## orthorhombic Ni3Sc2Si2 in Pbam, #55
DFT-r2SCAN results
energy above the convex hull: 48 meV per atom
cohesive energy E_c: 5.27 eV atom⁻¹
N(E_F): 0.30 per eV per atom
Sommerfeld parameter γ from the bare DOS at E_F: 5.04 mJ/(mol K²)
D_calc: 5.49 g/cm3

## hexagonal GaV4C2S in P-6m2, #187
DFT-r2SCAN results
energy above the convex hull: 73 meV per atom
cohesive energy E_c: 5.67 eV atom⁻¹
N(E_F): 0.65 per eV per atom
Sommerfeld parameter γ from the bare DOS at E_F: 12.32 mJ/(mol K²)
D_calc: 5.95 g/cm3

## tetragonal InSr4P in P4/mmm, #123
DFT-r2SCAN results
energy above the convex hull: 76 meV per atom
cohesive energy E_c: 2.84 eV atom⁻¹
N(E_F): 0.45 per eV per atom
Sommerfeld parameter γ from the bare DOS at E_F: 6.36 mJ/(mol K²)
D_calc: 3.59 g/cm3

## orthorhombic Sn2CoZr3 in Pnma, #62
DFT-r2SCAN results
energy above the convex hull: 99 meV per atom
cohesive energy E_c: 5.17 eV atom⁻¹
N(E_F): 0.57 per eV per atom
Sommerfeld parameter γ from the bare DOS at E_F: 8.10 mJ/(mol K²)
D_calc: 7.54 g/cm3
E_form (SOC): -0.457 eV atom⁻¹

## monoclinic TaNb2SiGe5 in C2, #5, -2.4% biaxial strain parallel to (001)
PBEsol+DMFT results
electronic specific heat coefficient: 10.836 mJ/(mol K²)

## D024 TiPt3 in P63/mmc
DFT-r2SCAN results
energy above the convex hull: 0.0 meV per atom
cohesive energy E_c: 6.35 eV atom⁻¹
N(E_F): 0.24 per eV per atom
Sommerfeld parameter γ from the bare DOS at E_F: 2.28 mJ/(mol K²)
D_calc: 17.44 g/cm3
E_form (SOC): -0.897 eV atom⁻¹

## tetragonal Cd4LaSr3 in P4/mmm, #123
DFT-r2SCAN results
energy above the convex hull: 2 meV per atom
cohesive energy E_c: 2.05 eV atom⁻¹
N(E_F): 0.69 per eV per atom
Sommerfeld parameter γ from the bare DOS at E_F: 13.04 mJ/(mol K²)
D_calc: 5.48 g/cm3

## orthorhombic Zn5Ag2Ba in Immm, #71
DFT-r2SCAN results
energy above the convex hull: 127 meV per atom
cohesive energy E_c: 1.99 eV atom⁻¹
N(E_F): 0.47 per eV per atom
Sommerfeld parameter γ from the bare DOS at E_F: 8.80 mJ/(mol K²)
D_calc: 6.98 g/cm3

## orthorhombic ScLaSe3 in Pnma, #62
r2SCAN+rVV10 results
phonon contribution to the entropy (T = 50 K): 21.5 J/(mol K)
phonon contribution to the entropy (T = 100 K): 68.0 J/(mol K)
phonon contribution to the entropy (T = 200 K): 139.0 J/(mol K)
phonon contribution to the entropy (T = 298 K): 185.5 J/(mol K)
phonon contribution to the entropy (T = 600 K): 270.5 J/(mol K)
phonon contribution to the entropy (T = 1000 K): 334.0 J/(mol K)

## tetragonal GaAu4Ag3 in I4/mmm, #139
DFT-r2SCAN results
energy above the convex hull: 39 meV per atom
cohesive energy E_c: 3.22 eV atom⁻¹
N(E_F): 0.25 per eV per atom
Sommerfeld parameter γ from the bare DOS at E_F: 4.64 mJ/(mol K²)
D_calc: 14.24 g/cm3
E_form (SOC): -0.074 eV atom⁻¹

## hexagonal FeB2 in P6/mmm, #191
PBEsol+DMFT results
electronic specific heat coefficient: 9.273 mJ/(mol K²)

## VNiAs in P-62m
PBEsol+DMFT results
electronic specific heat coefficient: 12.966 mJ/(mol K²)

## V6CN2 in P312
PBEsol+DMFT results
electronic specific heat coefficient: 13.644 mJ/(mol K²)

## tetragonal ZnIrHf2 in P4/mmm, #123
DFT-r2SCAN results
energy above the convex hull: 87 meV per atom
cohesive energy E_c: 5.94 eV atom⁻¹
N(E_F): 0.49 per eV per atom
Sommerfeld parameter γ from the bare DOS at E_F: 4.56 mJ/(mol K²)
D_calc: 14.54 g/cm3
E_form (SOC): -0.609 eV atom⁻¹

## monoclinic AgNiSe3 in C2/m, #12, (010) facet, film thickness 5.8 Å
PBEsol+DMFT results
electronic specific heat coefficient: 4.600 mJ/(mol K²)

## tetragonal NiMnLaC2 in I-4m2, #119
DFT-r2SCAN results
energy above the convex hull: 178 meV per atom
cohesive energy E_c: 5.56 eV atom⁻¹
N(E_F): 0.41 per eV per atom
Sommerfeld parameter γ from the bare DOS at E_F: 4.80 mJ/(mol K²)
D_calc: 7.40 g/cm3

## Ni3Sn4 with Bi on 2 of 12 Sn sites
DFT-r2SCAN results
remark: it fails the test of stability
relative volume of formation: -13.7 %
formation enthalpy: -0.183 eV/atom
reaction energy for formation from competing phases: 0.054 eV/atom

## Hf4CN3 in Cmmm
PET-OMAD-S (machine-learned potential) results
frequency of the lowest Γ-point optical mode (negative values denote imaginary frequencies): 119.5 cm^-1
isotropically averaged linear thermal expansion coefficient (TEC) at 300 K: 6.179 ppm/°C
Grüneisen parameter at 300 K: 1.727
isobaric heat capacity at 300 K: 156.00 J/(mol K)
entropy at 298.15 K: 169.60 J/(mol K)

## monoclinic Pd2Fe2TiHf2As4 in Pm, #6
DFT-r2SCAN results
energy above the convex hull: 37 meV per atom
cohesive energy E_c: 4.92 eV atom⁻¹
N(E_F): 0.17 per eV per atom
Sommerfeld parameter γ from the bare DOS at E_F: 4.4 mJ/(mol K²)
D_calc: 9.25 g/cm3
E_form (SOC): -0.696 eV atom⁻¹

## rhombohedral V3LiI8 in R-3m, #166
r2SCAN+U+rVV10 results
energy above the convex hull: 4 meV per atom
N(E_F): 0.49 per eV per atom
Sommerfeld parameter γ from the bare DOS at E_F: 13.8 mJ/(mol K²)
D_calc: 5.06 g/cm3
E_form (SOC): -0.790 eV atom⁻¹

## orthorhombic AlMn3Ta2 in Cmmm, #65
PBEsol+DMFT results
electronic specific heat coefficient: 42.246 mJ/(mol K²)

## triclinic CuPd2Ni8 in P-1, #2
DFT-r2SCAN results
energy above the convex hull: 67 meV per atom
cohesive energy E_c: 4.44 eV atom⁻¹
N(E_F): 1.06 per eV per atom
Sommerfeld parameter γ from the bare DOS at E_F: 27.5 mJ/(mol K²)
D_calc: 9.80 g/cm3

## hexagonal CoK6Se4 in P63mc, #186
r2SCAN+rVV10 results
C_v(50 K): 123 J/(mol K)
C_v(100 K): 214 J/(mol K)
C_v(200 K): 257 J/(mol K)
C_v(298 K): 266 J/(mol K)
C_v(600 K): 273 J/(mol K)
C_v(1000 K): 274 J/(mol K)

## Y2ScAgN in P4/mmm
DFT-r2SCAN results
energy above the convex hull: 74 meV per atom
cohesive energy E_c: 4.92 eV atom⁻¹
N(E_F): 0.46 per eV per atom
Sommerfeld parameter γ from the bare DOS at E_F: 5.45 mJ/(mol K²)
D_calc: 5.61 g/cm3